DFT results

1. NaAgPdSe2 (Cmc21): r2SCAN+rVV10 cell volume V 408.0 Å³, number of formula units Z 4
2. Al2Si2Y (P-3m1, No. 164): LDA unit-cell volume (5 atoms) 95.91 Å³